Simulation summary

As14 Ga5 Rb3 [P23, no. 195] by hybrid DFT (HSE06) -> computed band gap 0.77 eV
Br2 S2 Zr1 [P-1, no. 2] by hybrid DFT (HSE06) -> computed band gap 2.26 eV
Ag3 Cl8 Mn2 [C2/m, no. 12] by hybrid DFT (HSE06) -> computed band gap 0.00 eV
F2 Li1 O2 Ta1 [P2_1/c, no. 14] by hybrid DFT (HSE06) -> computed band gap 5.80 eV
Cu, +0.5% biaxial strain in the (110) plane by DFT (PBEsol) -> computed band gap 0.00 eV; vs experiment: unstrained Cu (Fm-3m): band gap 0 eV (a metal, no gap)
Au3 Sb2 [Ibam, no. 72] by DFT (PBEsol) -> computed band gap 0.00 eV
Ge1 S3 Y1 [P2_1/c, no. 14] by hybrid DFT (HSE06) -> computed band gap 2.80 eV
C1 Ru6 Zr2 [Fm-3m, no. 225] by hybrid DFT (HSE06) -> computed band gap 0.00 eV
Ba2 Ge1 Se4 [P2_1/m, no. 11] by r2SCAN+rVV10 -> computed band gap 1.81 eV
Al1 O4 V1 [F-43m, no. 216] by hybrid DFT (HSE06) -> computed band gap 5.07 eV
Al1 Ba1 Cu1 Si2 [I-4m2, no. 119] by DFT (PBEsol) -> computed band gap 0.00 eV
Nb1 Rh2 Ti5 [P-4m2, no. 115] by DFT (PBEsol) -> computed band gap 0.00 eV
Sr2CeO4 [Pbam] by hybrid DFT (HSE06) -> computed band gap 4.33 eV
Cu6 La1 Zn6 [Immm, no. 71] by DFT (r2SCAN) -> computed band gap 0.00 eV
Cs3KPu2Br9 [C2/m] by hybrid DFT (HSE06) -> computed band gap 0.00 eV
Heusler ErAu2In by hybrid DFT (HSE06) -> computed band gap 0.00 eV
C9H9ClN2O2 [P-1, no. 2], +2.4% biaxial strain in the (001) plane by HSE06+D3(BJ) -> computed band gap 3.47 eV
rock-salt SrPo by hybrid DFT (HSE06) -> computed band gap 2.21 eV
As1 Br6 Cu2 Tl1 [R-3, no. 148] by hybrid DFT (HSE06) -> computed band gap 2.56 eV
ordered Mg0.8Zn0.2O [Immm, no. 71], -3% biaxial strain in the (010) plane, other dimensions held by DFT (r2SCAN) -> computed band gap 4.58 eV
(11-20)-oriented Co7 Fe1 surface [P-6m2, no. 187], 3.7 Å film by DFT (r2SCAN) -> computed band gap 0.00 eV
Ca3 S7 Se1 Zn5 [P3m1, no. 156] by DD-r2SCANH -> computed band gap 3.19 eV
CsCeIn2Cl6 [R3] by hybrid DFT (HSE06) -> computed band gap 4.25 eV
Al1 B1 N2 [Pm, no. 6] by HSEsol -> computed band gap 2.55 eV
BaPdO3 [P63/mmc] by rSCAN -> computed band gap 1.71 eV
Co1 H6 Rb3 [Fm-3m, no. 225], +1.2% biaxial strain in the (111) plane by hybrid DFT (HSE06) -> computed band gap 4.43 eV
Li2 O7 Si2 W1 [P-1, no. 2] by hybrid DFT (HSE06) -> computed band gap 1.91 eV
S1 Tl2 [P6_3/mmc, no. 194] by DFT (r2SCAN) -> computed band gap 0.65 eV; vs experiment: S1 Tl2 (R-3): band gap 1.0 eV (approximate)
Sc2 Sn1 Te4 [Cmmm, no. 65] by hybrid DFT (HSE06) -> computed band gap 0.00 eV
In2NpCl8 [C2/m] by hybrid DFT (HSE06) -> computed band gap 2.93 eV
chalcopyrite CuInSe2 [I-42d, no. 122] by revPBE -> computed band gap 0.00 eV; vs experiment: band gap 1.04 eV (chalcopyrite, 300 K)
Sc6TaO12 [R-3] by hybrid DFT (HSE06) -> computed band gap 0.00 eV